First-principles data

Q: What does DFT-r2SCAN give for KO12P3Th2 [C2/c] (remark: has imaginary modes)?
A: The high-frequency dielectric constant ε∞ is 3.11, the refractive index is 1.76, the refractive index anisotropy (Δn) is 0.050, the sub-bandgap reflectance is 0.076, the clamped-ion polarisability is 23.9 Å³ per formula unit and the ωLO,max is 1192 cm-1.

Task: estimate the DFT-r2SCAN result for Mg6Cu16Si7-type Ge7Hf6Ni16.
Answer: maximum phonon frequency 321 cm-1, DOS-weighted average phonon frequency ωav 181 cm-1, Debye temperature ΘD based on the mean phonon frequency ⟨ω⟩ 347 K, width of the widest forbidden frequency range between phonon bands 0 cm-1, zero-point energy correction 33.7 meV/atom and gravimetric heat capacity at constant volume (298 K) 0.268 J/(g K)

Task: estimate the r2SCAN+U result for FeIn2O4 [I41/amd].
Answer: NN Fe–O separation 2.07 Å and NN In–O separation 2.18 Å

Task: estimate the r2SCAN+rVV10 result for a Bi dopant on a Sn site in As2SbSn [R3m] (1-in-7 replacement).
Answer: lattice parameter a 3.944 Å, cell length c 23.50 Å, doped-site bond distance d_avg, averaged over the 3 nearest neighbours 2.744 Å and change in cell volume per atom 2.610 %